orthorhombic Cs3TaSe4 (cesium tantalum selenide) (Pnma) | r2SCAN+rVV10 with independent particles and HSE06's gap, at 589 nm | birefringence Δn at 589 nm for a photon energy below the direct gap 0.018 | sub-direct-gap refractive index n(589 nm) 2.21
cubic K6SrO4 (potassium strontium oxide) (P-43m) | r2SCAN with independent particles and HSE06's gap, at 589 nm | birefringence Δn at 589 nm for a photon energy below the direct gap 0.000 | sub-direct-gap refractive index n(589 nm) 1.71
monoclinic Sn2Ta2O7 (tin tantalum oxide) (Cc) | r2SCAN with independent particles and HSE06's gap, at 589 nm | birefringence Δn at 589 nm for a photon energy below the direct gap 0.051 | sub-direct-gap refractive index n(589 nm) 2.55
tetragonal Sn4O(PO4)2 (I-4) | r2SCAN with independent particles and HSE06's gap, at 589 nm | birefringence Δn at 589 nm for a photon energy below the direct gap 0.033 | sub-direct-gap refractive index n(589 nm) 2.05
rhombohedral SnF3 (tin fluoride) (R-3) | r2SCAN with independent particles and HSE06's gap, at 589 nm | birefringence Δn at 589 nm for a photon energy below the direct gap 0.020 | sub-direct-gap refractive index n(589 nm) 1.65
monoclinic LiSbO2 (C2/c) | r2SCAN+rVV10 with independent particles and HSE06's gap, at 589 nm | birefringence Δn at 589 nm for a photon energy below the direct gap 0.183 | sub-direct-gap refractive index n(589 nm) 2.10
cubic Rb2LiScCl6 (rubidium lithium scandium chloride) (Fm-3m) | r2SCAN+rVV10 with independent particles and HSE06's gap, at 589 nm | birefringence Δn at 589 nm for a photon energy below the direct gap 0.000 | sub-direct-gap refractive index n(589 nm) 1.76
alpha-tetraphosphorus tetrasulfide | r2SCAN+rVV10 with independent particles and HSE06's gap, at 589 nm | birefringence Δn at 589 nm for a photon energy below the direct gap 0.072 | sub-direct-gap refractive index n(589 nm) 2.62
rhombohedral Sr2TiO3(TeO3) (R3) | r2SCAN with independent particles and HSE06's gap, at 589 nm | birefringence Δn at 589 nm for a photon energy below the direct gap 0.170 | sub-direct-gap refractive index n(589 nm) 2.18
triclinic Na3Hg6Sn4F23 (sodium mercury tin fluoride) (P1) | r2SCAN with independent particles and HSE06's gap, at 589 nm | birefringence Δn at 589 nm for a photon energy below the direct gap 0.648 | sub-direct-gap refractive index n(589 nm) 1.91
trigonal Hg6(PF6)Te4F3 (P3m1) | r2SCAN with independent particles and HSE06's gap, at 589 nm | birefringence Δn at 589 nm for a photon energy below the direct gap 0.012 | sub-direct-gap refractive index n(589 nm) 2.45
orthorhombic CsSnBr3 (cesium tin tribromide) (Cmcm) | r2SCAN+rVV10 with independent particles and HSE06's gap, at 589 nm | birefringence Δn at 589 nm for a photon energy below the direct gap 0.510 | sub-direct-gap refractive index n(589 nm) 2.36